Simulation summary

GaPdLaCa (Amm2, #38) by r²SCAN => field gradient Vzz (Ga) 5.75 ×10²¹ V/m², field gradient's asymmetry (Ga) 0.79, quadrupole coupling size (Ga) 23.8 MHz, highest NQR line (Ga) 13.1 MHz
AlRu$_4$Sc$_3$ (Pmmm, #47) by r²SCAN => field gradient Vzz (Al) 0.69 ×10²¹ V/m², field gradient's asymmetry (Al) 0.33, quadrupole coupling size (Al) 2.46 MHz, highest NQR line (Al) 0.723 MHz
Cu$_2$YGe$_2$ (P4/nmm, #129) by r²SCAN => field gradient Vzz (Y) 3.12 ×10²¹ V/m², field gradient's asymmetry (Y) 0.00
rubidium cobalt fluoride (RbCoF$_3$) (Pm$\bar{3}$m, #221) by r²SCAN+U => field gradient Vzz (Rb) 0.21 ×10²¹ V/m², field gradient's asymmetry (Rb) 0.00, quadrupole coupling size (Rb) 0.674 MHz, highest NQR line (Rb) 0.337 MHz, field gradient Vzz (Co) 9.28 ×10²¹ V/m², field gradient's asymmetry (Co) 0.00
La2IrSi (P21/m) by r²SCAN => field gradient Vzz (Si) -1.25 ×10²¹ V/m², field gradient's asymmetry (Si) 0.66
Cu$_2$TlRbBr$_4$ (I222, #23) by r²SCAN+rVV10 => field gradient Vzz (Cu) -6.92 ×10²¹ V/m², field gradient's asymmetry (Cu) 0.02, quadrupole coupling size (Cu) 36.8 MHz, highest NQR line (Cu) 18.4 MHz, field gradient Vzz (Br) 19.7 ×10²¹ V/m², field gradient's asymmetry (Br) 0.41
Sr2HgBr6 (P21/c) by r²SCAN+rVV10 => field gradient Vzz (Sr) -2.93 ×10²¹ V/m², field gradient's asymmetry (Sr) 0.23, quadrupole coupling size (Sr) 21.6 MHz, highest NQR line (Sr) 3.58 MHz
Na$_2$Cd$_3$P$_4$O$_{14}$ (P$\bar{1}$, #2) by r²SCAN => field gradient Vzz (Na) -1.26 ×10²¹ V/m², field gradient's asymmetry (Na) 0.58, quadrupole coupling size (Na) 3.17 MHz, highest NQR line (Na) 1.67 MHz
ordered K$_{0.75}$Na$_{0.25}$H (Cmmm, #65) by r²SCAN => field gradient Vzz (Na) 0.27 ×10²¹ V/m², field gradient's asymmetry (Na) 0.29, quadrupole coupling size (Na) 0.673 MHz, highest NQR line (Na) 0.341 MHz
PtLaTe (C2/m, #12) by r²SCAN+rVV10 => field gradient Vzz (La) 5.52 ×10²¹ V/m², field gradient's asymmetry (La) 0.59, quadrupole coupling size (La) 27.5 MHz, highest NQR line (La) 5.68 MHz, field gradient Vzz (Te) -16.6 ×10²¹ V/m², field gradient's asymmetry (Te) 0.84
BaCu2CrS4 (I222) by r²SCAN => field gradient Vzz (Ba) 6.57 ×10²¹ V/m², field gradient's asymmetry (Ba) 0.43, quadrupole coupling size (Ba) 37.5 MHz, highest NQR line (Ba) 19.3 MHz, field gradient Vzz (Cu) -8.28 ×10²¹ V/m², field gradient's asymmetry (Cu) 0.03
Al$_3$Ag$_2$La$_2$ (Cmcm, #63) by r²SCAN => field gradient Vzz (Ag) -5.11 ×10²¹ V/m², field gradient's asymmetry (Ag) 0.16
FeCoPt3 (P21/m) by r²SCAN => field gradient Vzz (Fe) 0.65 ×10²¹ V/m², field gradient Vzz (Co) -1.35 ×10²¹ V/m², field gradient's asymmetry (Co) 0.81, quadrupole coupling size (Co) 13.7 MHz, highest NQR line (Co) 2.73 MHz
TbNaP$_2$S$_6$ (P$\bar{1}$, #2) by r²SCAN => field gradient Vzz (Na) 0.72 ×10²¹ V/m², field gradient's asymmetry (Na) 0.81, quadrupole coupling size (Na) 1.81 MHz, highest NQR line (Na) 0.999 MHz
FrCuS$_2$O$_8$ (P$\bar{1}$, #2) by r²SCAN => field gradient Vzz (Fr) 23.1 ×10²¹ V/m², field gradient's asymmetry (Fr) 0.70, field gradient Vzz (Cu) -15.7 ×10²¹ V/m², field gradient's asymmetry (Cu) 0.01, quadrupole coupling size (Cu) 83.3 MHz, highest NQR line (Cu) 41.7 MHz
Au$_4$Zr (Pnma, #62) by r²SCAN => field gradient Vzz (Zr) -1.57 ×10²¹ V/m², field gradient's asymmetry (Zr) 0.56, quadrupole coupling size (Zr) 6.70 MHz, highest NQR line (Zr) 1.91 MHz
TcLaLi$_2$N$_4$ (Pmn2$_1$, #31) by r²SCAN => field gradient Vzz (Li) -0.12 ×10²¹ V/m², field gradient's asymmetry (Li) 0.68, quadrupole coupling size (Li) 0.116 MHz, highest NQR line (Li) 0.062 MHz, field gradient Vzz (La) 11.5 ×10²¹ V/m², field gradient's asymmetry (La) 0.31
Cu$_6$Ni$_6$La (Immm, #71) by r²SCAN => field gradient Vzz (La) 0.36 ×10²¹ V/m², field gradient's asymmetry (La) 0.69, quadrupole coupling size (La) 1.80 MHz, highest NQR line (La) 0.367 MHz
LaBaO$_2$Cl (P4mm, #99) by r²SCAN+rVV10 => field gradient Vzz (Cl) 0.63 ×10²¹ V/m², field gradient's asymmetry (Cl) 0.00, quadrupole coupling size (Cl) 1.24 MHz, highest NQR line (Cl) 0.619 MHz
TiLu$_2$O$_5$ (Cmcm, #63) by r²SCAN => field gradient Vzz (Lu) 15.7 ×10²¹ V/m², field gradient's asymmetry (Lu) 0.09, quadrupole coupling size (Lu) 1325 MHz, highest NQR line (Lu) 284 MHz, field gradient Vzz (Ti) 5.84 ×10²¹ V/m², field gradient's asymmetry (Ti) 0.40
Na$_4$Be$_2$SnSi$_6$O$_{18}$·2H$_2$O (C2/c, #15) by r²SCAN => field gradient Vzz (Sn) -2.05 ×10²¹ V/m², field gradient's asymmetry (Sn) 0.26
Bi$_2$PdRh (P$\bar{3}$m1, #164) by r²SCAN => field gradient Vzz (Bi) 16.5 ×10²¹ V/m², field gradient's asymmetry (Bi) 0.00, quadrupole coupling size (Bi) 169 MHz, highest NQR line (Bi) 28.1 MHz
YNa$_2$IO$_6$ (P2$_1$/c, #14) by r²SCAN => field gradient Vzz (I) -0.54 ×10²¹ V/m², field gradient's asymmetry (I) 0.81, quadrupole coupling size (I) 9.05 MHz, highest NQR line (I) 2.47 MHz
VRaRbS$_4$ (P2$_1$/m, #11) by r²SCAN+rVV10 => field gradient Vzz (V) -1.67 ×10²¹ V/m², field gradient's asymmetry (V) 0.66, quadrupole coupling size (V) 2.09 MHz, highest NQR line (V) 0.428 MHz
AuMnF$_6$ (C2/c, #15) by r²SCAN+U => field gradient Vzz (Mn) 2.04 ×10²¹ V/m², field gradient's asymmetry (Mn) 0.15, quadrupole coupling size (Mn) 16.3 MHz, highest NQR line (Mn) 4.87 MHz
ordered Cs$_{2.5}$Na$_{0.5}$As (P6$_3$/mmc, #194) by r²SCAN+rVV10 => field gradient Vzz (Na) -3.87 ×10²¹ V/m², field gradient's asymmetry (Na) 0.00, quadrupole coupling size (Na) 9.74 MHz, highest NQR line (Na) 4.87 MHz, field gradient Vzz (As) 3.29 ×10²¹ V/m², field gradient's asymmetry (As) 0.00
PdAgBa$_3$O$_6$ (R$\bar{3}$c, #167) by r²SCAN => field gradient Vzz (O) 9.77 ×10²¹ V/m², field gradient's asymmetry (O) 0.78, quadrupole coupling size (O) 6.05 MHz, highest NQR line (O) 1.66 MHz
Ni$_2$SrP$_2$ (I4/mmm, #139) by r²SCAN => field gradient Vzz (Sr) -1.11 ×10²¹ V/m², field gradient's asymmetry (Sr) 0.00, quadrupole coupling size (Sr) 8.21 MHz, highest NQR line (Sr) 1.37 MHz, field gradient Vzz (Ni) 1.46 ×10²¹ V/m², field gradient's asymmetry (Ni) 0.00
Pd$_{12}$Hf$_3$Mg (P4/mmm, #123) by r²SCAN => field gradient Vzz (Mg) 0.22 ×10²¹ V/m², field gradient's asymmetry (Mg) 0.00, quadrupole coupling size (Mg) 1.08 MHz, highest NQR line (Mg) 0.324 MHz
Ca3Ag8In (R3m) by r²SCAN => field gradient Vzz (In) 1.53 ×10²¹ V/m², field gradient's asymmetry (In) 0.00, quadrupole coupling size (In) 28.6 MHz, highest NQR line (In) 4.77 MHz
Mg6NiSn (P42cm) by r²SCAN => field gradient Vzz (Sn) -6.48 ×10²¹ V/m², field gradient's asymmetry (Sn) 0.86
SnMg$_3$Na$_2$As$_4$ (Cm, #8) by r²SCAN+rVV10 => field gradient Vzz (Sn) -6.98 ×10²¹ V/m², field gradient's asymmetry (Sn) 0.92